DFT results

PET-MAD-S 1.6 (machine-learned potential) run on NbSiAs in P4/nmm, #129, constrained to the NbSiSb lattice (remark: without LO-TO splitting) finished: ω_max(Γ) = 309 cm-1
HSE06 with spin–orbit coupling run on Ag2ZnGeTe4 in I-4, holes finished: S at carrier concentration 1e+18 cm⁻³ and T = 600 K = 507 uV/K, S at carrier concentration 1e+19 cm⁻³ and T = 600 K = 317 uV/K, S at carrier concentration 1e+20 cm⁻³ and T = 600 K = 157 uV/K, S at carrier concentration 1e+21 cm⁻³ and T = 600 K = 56 uV/K
DFT-r2SCAN run on La3Sc2Ag3 in Immm, #71 finished: crystallographic density D_x = 6.39 g/cm^3
DFT-r2SCAN run on MgRh2PtB in P4/mmm, #123 finished: main component V_zz of the EFG tensor at Mg = -0.10 ×10²¹ V/m², η of the EFG at Mg = 0.00, Mg NQCC (absolute value) = 0.475 MHz, highest zero-field quadrupole resonance frequency of the Mg nuclei = 0.143 MHz, main component V_zz of the EFG tensor at Rh = 3.64 ×10²¹ V/m²
DFT-r2SCAN run on Mg4Sn2Bi in P2_1/m, #11 finished: interband imaginary permittivity ε″ at 0.5 eV = 83, interband imaginary permittivity ε″ at 0.75 eV = 64, interband imaginary permittivity ε″ at 1 eV = 50, interband imaginary permittivity ε″ at 1.25 eV = 35, interband imaginary permittivity ε″ at 1.5 eV = 32, interband imaginary permittivity ε″ at 2 eV = 25
HSE12s+SOC run on SiCl2F3Br in Cmce, #64, at 0.5 GPa finished: electron effective mass = 2.12 m_0
SCAN+rVV10 run on CaThBr6 in Pmma, #51, atomically thin sheet, 2-layer slab (remark: doubtful: the cell may not be fully relaxed) finished: surface EA = 4.19 eV
r²SCAN+rVV10 run on RbAlP2S7 in C2, #5 finished: C46 = -0.7 GPa
DFT-r2SCAN run on Cd2SnSiP4(0 0 1) surface in I-4, #82, terminated by half a layer of P over CdSn, from the bulk band edges finished: surface ionization energy = 5.54 eV
DFT-PBEsol run on Y3Ru2Zn in P4/mmm, #123 finished: lowest optical phonon frequency at Γ (imaginary shown as negative) = 68.92 cm-1, phonon-limited basal-plane resistivity at room temperature = 14.96 uOhm cm, c-axis resistivity due to electron-phonon scattering at room temperature = 23.57 uOhm cm, total EPC strength λ = 0.402, electron mean free path at room temperature = 7.938 nm
DFT-r2SCAN run on Cs5CuO2Te in P4/mmm, #123, at 1.5 GPa (remark: doubtful) finished: total (electronic + ionic) dielectric constant = 9.2
DFT-HSE06 run on Bi6SeO12(10-11) surface in R-3, #148, terminated by O over Bi, from the bulk band edges finished: surface ionization energy = 6.37 eV
DFT-r2SCAN run on LaScGeO5 in C2/c finished: d_NN(Ge–O) = 1.76 Å, d_NN(Sc–O) = 1.99 Å, d_NN(La–O) = 2.24 Å
r²SCAN+U run on NaCaMoF6 in P-31c finished: energy above the convex hull = 49 meV atom⁻¹, crystallographic density D_x = 3.48 g/cm^3
DFT-r2SCAN run on Ca2Pd2Pt4P in I4/mmm, #139 finished: Pd 4d PDOS per atom integrated over occupied states = 9.4, mean energy of the filled palladium 4d states measured from the Fermi level = -3.20 eV, Pt 5d PDOS per atom integrated over occupied states = 9.1, mean energy of the filled platinum 5d states measured from the Fermi level = -3.48 eV, P 3p PDOS per atom integrated over occupied states = 3.5, mean energy of the filled phosphorus 3p states measured from the Fermi level = -6.20 eV
DFT-r2SCAN run on Rh2MnSb(1 1 2) surface in I4/mmm, #139, terminated by Rh2MnSb over Rh2MnSb finished: outward relaxation of surface Rh atoms relative to the slab center = -0.20 Å, outward relaxation of surface Mn atoms relative to the slab center = 0.07 Å, outward relaxation of surface Sb atoms relative to the slab center = 0.13 Å
PBEsol+DMFT run on CsCl-type RhIn in Pm-3m, -0.5% biaxial strain in the (110) plane finished: maximum long-time d-shell magnetic moment in the paramagnetic phase = 0.092 μB, largest instantaneous d-shell magnetic moment = 1.142 μB, quasiparticle mass renormalisation = 1.141
r²SCAN+U run on Rb3LiPu2O9 in P-3m1, #164 finished: energy above the convex hull = 86 meV atom⁻¹, crystallographic density D_x = 6.42 g/cm^3
DFT-r2SCAN run on NdAl3(BO3)4 in R32, #155 finished: in-plane electron effective mass m*_ab = 6.5 m_0, electron effective mass along c = 1.4 m_0
DFT-r2SCAN run on Ni2Pd2Sn3 in Amm2 finished: mean atomic volume = 17.8 Å^3/atom
DFT-PBEsol run on AgCuHgSiS4(1 0 0) surface in I-4, #82, film 8.3 angstroms in thickness finished: surface ionization energy = 5.65 eV
PBEsol+DMFT run on Nb2CN in I4_1/amd, #141 finished: maximum long-time d-shell magnetic moment in the paramagnetic phase = 0.058 μB, largest instantaneous d-shell magnetic moment = 1.629 μB, quasiparticle mass renormalisation = 1.083
DFT-r2SCAN run on In2Ti2O7 in C2/m, #12 finished: ε_∞ = 4.18, phonon contribution to the static permittivity = 9.08, refractive index n = 2.04, Δn = 0.093, sub-bandgap reflectance = 0.118, electronic polarizability = 18.5 Å³ per formula unit
r²SCAN+U+rVV10 run on KCdCrCl6 in P-31c, #163 finished: d_NN(Cr–Cl) = 2.36 Å, d_NN(Cd–Cl) = 2.62 Å, d_NN(K–Cl) = 3.07 Å